Calculated properties

r2SCAN meta-GGA predicts that tetragonal SrAuGa6 (P4/mmm, no. 123) has an interband ε2 (3 eV) of 20 and an interband ε2 (5 eV) of 5.3. r2SCAN meta-GGA gives monoclinic La4RuPt (C2/c, no. 15) a mean Bader basin volume (La) of 30.8 Å³, a mean Bader basin volume (Ru) of 33.2 Å³ and a mean Bader basin volume (Pt) of 36.1 Å³. r2SCAN + SOC predicts that Rb2NiCo2S4 (Fmmm) has an orbital moments (spins along b, Co) of 0.013 μB and an orbital moments (spins along a, Co) of 0.026 μB. r2SCAN meta-GGA gives tetragonal Y2GeS (I41/amd, no. 141) a unscreened plasma energy of free electrons of 1.97 eV, a lowest plasmon of 16.63 eV, a sunlight absorbed by an opaque piece of 60 %, a daylight through a 10 nm film of 42 %, a width of hyperbolic range of 0.00 eV and a mean interband ε2 from 800 to 2500 nm of 15. r2SCAN shifted to the HSE06 gap gives orthorhombic LiScPu2O8 (Cmmm, no. 65) a calculated onset above band gap of 0.04 eV, an onset of direct absorption at 10 per μm of 2.37 eV, a direct absorption at 589 nm of 0.00 per μm and an efficiency of an ideal solar cell 0.5 μm thick by direct absorption of 14.8 %. r2SCAN+rVV10 predicts that P-6m2 MoP(10-10) on F-43m AlAs(110) has a shortest distance across of 2.34 Å and an interface dipole of 0.90 eV. r2SCAN meta-GGA gives a nearest-neighbor Sn_C–Mg_C pair in cubic diamond (C) a lowest energy found relative to the nearest pair (charge -2, 2.52 Å apart) of 0.15 eV, a lowest energy found relative to the nearest pair (charge -2, 2.95 Å apart) of 0.02 eV and a lowest energy found relative to the nearest pair (charge -2, 3.56 Å apart) of 0.65 eV. r2SCAN meta-GGA predicts that tetragonal Zr10CrSb4As (I422, no. 97) has an electrons per atom (filled shells, Sb 5p) of 3.6, a band centre from the Fermi level (filled shells, Sb 5p) of -3.67 eV, an electrons per atom (filled shells, As 4s) of 1.5, a band centre from the Fermi level (filled shells, As 4s) of -12.04 eV, an electrons per atom (filled shells, As 4p) of 3.7 and a band centre from the Fermi level (filled shells, As 4p) of -4.28 eV. r2SCAN meta-GGA gives orthorhombic CaCo2GeC (Cmcm, no. 63) (remark: metallic, and in good metals electrons carry most of the heat) a bulk over shear modulus of 1.80, a longitudinal sound speed of 6.36 km/s, a transverse sound speed of 3.59 km/s, a mean sound speed of 4.00 km/s, a Debye temperature of 499 K and a minimum lattice thermal conductivity of 1.3 W/(m K). rVV10 gives monoclinic SiH3F (P21/c, no. 14) a formation energy of -0.8 eV/atom. r2SCAN + SOC predicts that tetragonal Ti4MoAu3 (P4/mmm, no. 123) has an orbital moments (spins along c, Mo) of 0.001 μB and an orbital moments (spins along a, Mo) of -0.003 μB. r2SCAN+rVV10 shifted to the HSE06 gap gives monoclinic NaLiSnAs2 (C2/m, no. 12) a refractive index at 589 nm (at 3° from c) of 3.24, a refractive index at 589 nm (nearly perpendicular to the bc plane) of 3.69 and a refractive index at 589 nm (along b) of 3.80. DFT (PBEsol) predicts that Ta3NbAsSb3 (Cm) has a volume of 20 Å³/atom. r2SCAN+U predicts that orthorhombic Pb2NpO5 (Immm, no. 71) has a formation energy of -2.2 eV/atom. HSE06 hybrid DFT gives tetragonal Ta4Os (I4/m, no. 87) a formation energy of -0.3 eV/atom. r2SCAN + SOC predicts that electron transport in cubic Nd3InC (Pm-3m, no. 221) (remark: The undoped crystal's own electrons and holes change the coefficient by 10 μV/K or more up to 10²¹ per cm³ at 300 K, up to 10²¹ at 600 K and up to 10²¹ at 900 K, and the second set's often at heavier doping and lower temperature too. Those values, of which some even have their sign reversed, hang on the overlap, and on giving electrons and holes the same relaxation time. r2SCAN can close a real gap. In the DFT code and without spin-orbit coupling, HSE06 gives these bands no gap) has a Seebeck coefficient at 900 K (doping 1e+18 per cm³) of 27 μV/K, a Seebeck coefficient at 900 K (doping 1e+19 per cm³) of 27 μV/K, a Seebeck coefficient at 900 K (doping 1e+20 per cm³) of 22 μV/K and a Seebeck coefficient at 900 K (doping 1e+21 per cm³) of -25 μV/K. r2SCAN+rVV10 gives monoclinic C4H13Cl2N5O2 (C2/c, no. 15) an energy above hull of 75 meV/atom, a cohesive energy of 4.14 eV/atom and a density of 1.55 g/cm³. r2SCAN+U+rVV10 gives monoclinic CrGe2F6 (C2/c, no. 15) an electrons per atom (filled shells, F 2p) of 5.6 and a band centre from the valence band top (filled shells, F 2p) of -5.32 eV. r2SCAN+rVV10 predicts that monoclinic C6H18Cl4P2Si (P21/c, no. 14) has an elastic constant (C44) of 7.1 GPa, an elastic constant (C55) of 7.0 GPa, an elastic constant (C66) of 7.4 GPa, an elastic constant (C15) of -0.3 GPa, an elastic constant (C25) of -1.5 GPa and an elastic constant (C35) of 0.0 GPa. r2SCAN meta-GGA predicts that Zr2SeS2 (C2/m) has an elastic constant (C46) of 11.8 GPa. r2SCAN meta-GGA predicts that a single iron impurity atom in tetragonal ordered Hf0.5Ti0.5N (P4/mmm, no. 123) (remark: it replaces Ti; with a chemical potential of -2.13 eV for the replaced atom) has a heat of solution from its element of 0.92 eV. GW (G0W0 from r2SCAN) predicts that the point defect Vac_Ga[0] in orthorhombic Ga2TaSbO8 (Cmmm, no. 65) (supercell of 24 atoms) has a calculated gap between filled and empty levels of 1.396 eV. HSEsol gives monoclinic Al2Mo3O12 a formation energy of -2.3 eV/atom. r2SCAN meta-GGA predicts that the (1 0 0) facet of orthorhombic SrPd2Al5 (Immm, no. 71) (outermost layer SrPd2Al5, subsurface SrPd2Al5) has a work function of 4.0 eV.